Calculated properties

Calculations on NaTaO3 in R-3 with LDA yield a volume of the conventional unit cell (hexagonal axes, 30 atoms) of 369.0 Å³ and a volume per atom of 12.30 Å³. With PET-OMAD-S (machine-learned potential), we obtain for Al2NP in P3m1 a volume of the conventional unit cell of 59.82 Å³ and a number of atoms in the cell of 4. Calculations on defect chalcopyrite HgGa2S4 with HSE06 yield a volume of the conventional unit cell of 323.7 Å³ and a number of atoms in the cell of 14. With LDA+U, we obtain for SnSiO4 in I-4 a volume of the conventional unit cell of 190.8 Å³ and a number of atoms in the cell of 12. With PET-OMat-S (machine-learned potential), we obtain for LaZn2In in Cmcm a volume of the conventional unit cell of 363.4 Å³ and a number of formula units Z of 4. Calculations on TaNbI8 in P422 with PBEsol yield a volume of the conventional unit cell (10 atoms) of 439.4 Å³. With PBEsol, we obtain for TiVCo2Sb2 in P-4m2 a volume of the conventional unit cell (Z = 1) of 96.78 Å³. Calculations on Sr2Pt2Au in Immm with r²SCAN yield a volume of the conventional unit cell of 238.0 Å³ and a number of formula units Z of 2. With rev-vdW-DF2, we obtain for SnGeSb4Te8 in C2/m a volume of the conventional unit cell of 891.9 Å³, a number of formula units Z of 2 and a volume per atom of 31.85 Å³. With PBEsol, we obtain for Zr3Mn2Zn in P4/mmm a volume of the conventional unit cell (Z = 1) of 98.26 Å³. Calculations on Cs2Tl3IBr4 in Cm with r²SCAN yield a volume of the conventional unit cell of 868.9 Å³ and a number of atoms in the cell of 20. With PBE, we obtain for In3Al3As3Bi2Sb in Cm a volume of the conventional unit cell of 736.0 Å³ and a number of formula units Z of 2.